Simulation summary

Within BEEF-vdW, a neutral Cs vacancy in Cs2AuBi (Cmcm) (32-atom cell) (remark: doubtful: the moment doesn't fit the electron count, so bands are partly filled on this k-mesh) is found to have a total spin moment per cell of 0.880 Bohr magnetons and a maximum site-projected spin moment of 0.063 Bohr magnetons.

Within PBEsol, a neutral W vacancy (4-fold site) in YAgW2O8 (C2/m) (24-atom cell) is found to have a total spin moment per cell of 2 Bohr magnetons and a maximum site-projected spin moment of 0.796 Bohr magnetons.

Pb_V (site 1 of 2) in Cr1 Ga1 O6 V2 (R3) (1 in 8) was studied in r2SCAN, where its total spin moment per cell equals 1 Bohr magnetons and its maximum site-projected spin moment equals 2.462 Bohr magnetons.

Within rSCAN, Al_P^× in Al1 As1 Ga1 P1 (P3m1) (36-atom cell) (remark: doubtful: the moment doesn't fit the electron count, so bands are partly filled on this k-mesh) is found to have a total spin moment per cell of 1.458 Bohr magnetons and a maximum site-projected spin moment of 0.153 Bohr magnetons.

Within PBEsol, Zn_Cu in 2H-copper aluminum oxide (1 in 8) is found to have a total spin moment per cell of 0.938 Bohr magnetons and a maximum site-projected spin moment of 0.182 Bohr magnetons.

N_O (site 4 of 6) in Cd1 O3 Zn2 (Pm) (8.33% N) was studied in PBEsol+SOC, where its total spin moment per cell equals 0.997 Bohr magnetons, its maximum site-projected spin moment equals 0.407 Bohr magnetons and its magnitude of the largest atomic orbital magnetic moment equals 0.007 Bohr magnetons.

Within PBEsol, Cl_O (site 1 of 3) in As1 F1 Hf1 O4 (C2/m) (1 in 16) is found to have a total spin moment per cell of 1 Bohr magnetons and a maximum site-projected spin moment of 0.272 Bohr magnetons.

Va_La^× in Bi1 La1 Li2 Se4 (P2/m) (32-atom cell) was studied in PBEsol, where its total spin moment per cell equals 1.073 Bohr magnetons and its maximum site-projected spin moment equals 0.167 Bohr magnetons.

Va_Bi^× in Ba1 Bi1 Cu1 Te3 (P-1) (36-atom cell) was studied in DSH (remark: doubtful), where its total spin moment per cell equals 0.000 Bohr magnetons and its maximum site-projected spin moment equals 0.116 Bohr magnetons.

Within PBEsol, F_O (4-fold site) in Ca1 Cu1 O4 Pt1 (Imma) (1 in 16) is found to have a total spin moment per cell of 3.001 Bohr magnetons and a maximum site-projected spin moment of 0.464 Bohr magnetons.

Co_Nb in niobium pentoxide (C2/m) (12.5% Co) was studied in vdW-DF-cx, where its total spin moment per cell equals 4 Bohr magnetons and its maximum site-projected spin moment equals 2.238 Bohr magnetons.

Within PBEsol, Zr_Mg in magnesium cyanamide (R-3m) (1 in 16) is found to have a total spin moment per cell of 1.998 Bohr magnetons and a maximum site-projected spin moment of 0.866 Bohr magnetons.

Va_Ba^× (3-fold site) in Ba2 Mg2 O1 Sb2 (P63/mmc) (42-atom cell) was studied in r2SCAN (remark: doubtful: the moment doesn't fit the electron count, so bands are partly filled on this k-mesh), where its total spin moment per cell equals 0.889 Bohr magnetons and its maximum site-projected spin moment equals 0.049 Bohr magnetons.

Within revPBE0, a neutral Cu vacancy in Cs2RbK2CuSb2 (R-3m) (32-atom cell) is found to have a total spin moment per cell of 1 Bohr magnetons and a maximum site-projected spin moment of 0.268 Bohr magnetons.

Within HISS, Au5 Co3 Cu1 In6 (Cm) (far pair) (remark: doubtful) is found to have a total spin moment per cell of 11.99 Bohr magnetons.

Within r2SCAN+rVV10, a neutral Cl interstitial in K2NaMnCl6 (I4/m) (30-atom cell) (remark: doubtful: the run may have ended in a false, metastable or unconverged electronic or spin state) is found to have a total spin moment per cell of 13 Bohr magnetons.

Within LDA+U, Sc substituting for Ti in HfTiO4 (Pnc2) (1 in 4) is found to have a total spin moment per cell of 0.933 Bohr magnetons and a maximum site-projected spin moment of 0.130 Bohr magnetons.

Within HSE06, K_Ca (site 1 of 2) in calcium orthovanadate (C2/m) (8.33% K) (remark: doubtful) is found to have a total spin moment per cell of 0.999 Bohr magnetons.

Va_Cd^× in Cd1 Se2 Zn1 (Pmn21) (32-atom cell) was studied in TASK (remark: doubtful: the moment doesn't fit the electron count, so bands are partly filled on this k-mesh), where its total spin moment per cell equals 1.088 Bohr magnetons and its maximum site-projected spin moment equals 0.152 Bohr magnetons.

Within r2SCAN+rVV10, C_N (site 1 of 3) in As3 Ga5 In1 N3 (P3m1) (1 in 12) (remark: doubtful: the moment doesn't fit the electron count, so bands are partly filled on this k-mesh) is found to have a total spin moment per cell of 0.771 Bohr magnetons and a maximum site-projected spin moment of 0.085 Bohr magnetons.

Ce substituting for La in Ba2LaTaO6 (R-3) (1 in 4) was studied in r2SCAN, where its total spin moment per cell equals 1 Bohr magnetons and its maximum site-projected spin moment equals 0.970 Bohr magnetons.

Va_O^× (5-fold site) in murdochite-type Mg6MnO8 (30-atom cell) was studied in r2SCAN, where its total spin moment per cell equals 6 Bohr magnetons and its maximum site-projected spin moment equals 3.049 Bohr magnetons.

As substituting for S in NaLiH2S2 (C2) (1 in 8) was studied in PBEsol+D3(BJ), where its total spin moment per cell equals 1 Bohr magnetons.

Zn_Ga (site 3 of 7) in Ga7 P5 Sb2 (Cm) (1 in 21) was studied in HSE06 (remark: doubtful: the run may have ended in a false, metastable or unconverged electronic or spin state), where its total spin moment per cell equals 0.000 Bohr magnetons and its maximum site-projected spin moment equals 0.041 Bohr magnetons.